Simulation summary

Calculations on monoclinic AgF6Li2 [C2/m] with r2SCAN yield a conventional cell volume (18 atoms) of 191.0 Å³. With PBEsol, we obtain for rhombohedral BaO6Zr3 [R32] a volume of the unit cell (hexagonal axes, Z = 3) of 407.1 Å³. Calculations on elpasolite CABB with r2SCAN+D4 yield a unit cell volume (Z = 4) of 1440 Å³. Calculations on cubic ordered Mg0.75Cd0.25Se [P-43m] with PET-OMAD-S (machine-learned potential) yield a cell volume (8 atoms) of 213.3 Å³ and a volume per atom of 26.66 Å³. With r2SCAN, we obtain for NaNi4P3 [P4/mmm] a unit cell volume (8 atoms) of 102.3 Å³. Calculations on monoclinic MnMoO12ReSr2Tl [C2/c] with r2SCAN yield a cell volume of 1107 Å³ and a number of formula units Z of 4. With TPSS, we obtain for A15 triniobium aluminide a volume of the unit cell (8 atoms) of 138.5 Å³. Calculations on tetragonal Br7ClLi6V [I4mm] with PET-OMat-S (machine-learned potential) yield a unit-cell volume of 654.9 Å³, a number of atoms in the cell of 30 and a volume per atom of 21.83 Å³. Calculations on monoclinic BaO12Sn4Sr3 [Pm] with r2SCAN yield a cell volume of 269.8 Å³ and a number of formula units Z of 1. With rev-vdW-DF2, we obtain for In2TeSe [P3m1] a unit cell volume (8 atoms) of 262.9 Å³. Calculations on tetragonal ordered Ta0.4Nb0.6 [I4/mmm] with HSE06 yield a unit cell volume of 179.2 Å³ and a number of atoms in the cell of 10. With PBE, we obtain for rhombohedral BCuS [R3m] a cell volume V (hexagonal axes, 9 atoms) of 120.9 Å³ and a volume per atom of 13.43 Å³. Calculations on CdCl2-type nickel diiodide with HSE06 yield a cell volume V (hexagonal axes) of 304.0 Å³ and a number of formula units Z of 3. With PET-MAD-S 1.6 (machine-learned potential), we obtain for rhombohedral Al4As4BSb [R3m] a unit cell volume (hexagonal axes) of 669.1 Å³, a number of atoms in the cell of 30 and a volume per atom of 22.30 Å³. With HISS, we obtain for orthorhombic AlFe6GaGe4 [Immm] (remark: doubtful) a volume of the unit cell of 374.8 Å³ and a number of formula units Z of 2. Calculations on Lu2O7Rh2 pyrochlore with r2SCAN yield a cell volume V (Z = 8) of 1004 Å³. With r2SCAN+SOC, we obtain for ZnTe [F-43m] a volume of the unit cell of 228.8 Å³ and a number of formula units Z of 4. Calculations on tetragonal CuF6K2Ni [P4/mmm] with r2SCAN+U yield a unit cell volume of 129.0 Å³ and a number of formula units Z of 1. Calculations on monoclinic ReTe2W [Cm] with r2SCAN+rVV10 yield a unit cell volume of 631.0 Å³, a number of formula units Z of 6 and a volume per atom of 26.29 Å³. With GFN1-xTB (tight binding), we obtain for orthorhombic Al4As4GaSb [Imm2] a unit cell volume of 457.1 Å³ and a number of formula units Z of 2. With rev-vdW-DF2, we obtain for rhombohedral Ag2BaZn [R-3m] a unit cell volume (hexagonal axes) of 311.3 Å³, a number of atoms in the cell of 12 and a volume per atom of 25.95 Å³. With HSEsol, we obtain for orthorhombic Ba4I5Sb [Immm] a conventional cell volume of 941.4 Å³, a number of atoms in the cell of 20 and a volume per atom of 47.07 Å³. With rev-vdW-DF2, we obtain for As2O3 [C2] a unit-cell volume (Z = 2) of 170.9 Å³. Calculations on AlB2-type TiB2 [P6/mmm] with SevenNet-0 (machine-learned potential) yield a unit cell volume of 25.77 Å³ and a number of formula units Z of 1. With HSE06, we obtain for triclinic K2SSe3SrZn2 [P-1] a cell volume (18 atoms) of 504.9 Å³ and a volume per atom of 28.05 Å³. Calculations on orthorhombic Co2Cr2Na3O8 [Pmmn] with PBE+U yield a volume of the conventional unit cell (30 atoms) of 326.1 Å³. Calculations on cubic hafnium [Fm-3m] with PBE yield a cell volume V of 90.21 Å³ and a number of atoms in the cell of 4. With r2SCAN, we obtain for cubic As3Fe3Ge4 [Im-3m] a unit-cell volume (40 atoms) of 577.2 Å³ and a volume per atom of 14.43 Å³. With PBE+D3(BJ), we obtain for monoclinic antimony tribromide [C2/m] a volume of the conventional unit cell (Z = 4) of 544.2 Å³. With r2SCAN+rVV10, we obtain for Tl2Ag2ThS4 [C2/m] a cell volume V of 445.1 Å³ and a number of atoms in the cell of 18. With OFR2, we obtain for TaPdZn2 [P4/mmm] a unit cell volume of 58.58 Å³ and a number of formula units Z of 1. Calculations on Hf2MoPt [P4/mmm] with optB88-vdW yield a unit cell volume (4 atoms) of 72.88 Å³ and a volume per atom of 18.22 Å³.